First-principles data

1. monoclinic In2Ag2SeS3 [C2]: GW (G₀W₀@r2SCAN) quasiparticle renormalization factor Z at the VBM 0.75, Z factor at the conduction band edge 0.79